TiZr (I4/mmm) was studied in GGA-PBEsol, where its unit-cell volume equals 308.7 Å³, its number of formula units Z equals 8 and its volume per atom equals 19.29 Å³. Sn$_3$Cu$_2$SiN$_4$ (P$\bar{1}$) was studied in r2SCAN+rVV10, where its unit-cell volume equals 1445 Å³, its number of atoms in the cell equals 80 and its volume per atom equals 18.06 Å³. Within r2SCAN+rVV10, TiAlSe$_3$ (Cmc2$_1$) is found to have a unit-cell volume of 466.8 Å³ and a number of formula units Z of 4. PdLi$_2$O$_2$ (Immm) was studied in GGA-PBE, where its unit-cell volume equals 106.3 Å³, its number of atoms in the cell equals 10 and its volume per atom equals 10.63 Å³. RhV$_7$ (Im$\bar{3}$m) was studied in MACE-MPA-0 (machine-learned potential), where its unit-cell volume equals 215.3 Å³ and its number of atoms in the cell equals 16. Al$_3$Ni$_4$La$_2$ (Cmce) was studied in r²SCAN, where its unit-cell volume (Z = 4) equals 608.0 Å³. Within r2SCAN+rVV10, CeN$_2$H$_2$ (P2$_1$/m) is found to have a unit-cell volume (10 atoms) of 100.1 Å³. Ga$_4$MgCdO$_8$ (F$\bar{4}$3m) was studied in MACE-MPA-0 (machine-learned potential), where its unit-cell volume equals 635.4 Å³ and its number of formula units Z equals 4. InAu3Sn (Pmmn) was studied in GGA-PBEsol, where its unit-cell volume (Z = 2) equals 206.1 Å³. alpha-calcium difluoride was studied in vdW-DF-cx, where its unit-cell volume equals 161.6 Å³, its number of formula units Z equals 4 and its volume per atom equals 13.46 Å³. Within GGA-PBEsol, PdPtSn2 (Pmn21) is found to have a unit-cell volume (8 atoms) of 152.9 Å³. Al$_2$BiLaO$_6$ (Imm2) was studied in GGA-PBEsol, where its unit-cell volume equals 217.2 Å³ and its number of formula units Z equals 2. Within HSE, SrAl$_2$O$_4$ (strontium monoaluminate) (P2$_1$) is found to have a unit-cell volume (Z = 4) of 385.3 Å³. Within DFT-LDA, PtVS$_4$ (P2/m) is found to have a unit-cell volume (6 atoms) of 100.6 Å³. GaAl3N4 (R-3m) was studied in MACE-MPA-0 (machine-learned potential), where its unit-cell volume (hexagonal axes, 24 atoms) equals 208.3 Å³. AlBaKTe$_3$ (Pnma) was studied in r2SCAN+rVV10, where its unit-cell volume equals 872.4 Å³, its number of formula units Z equals 4 and its volume per atom equals 36.35 Å³.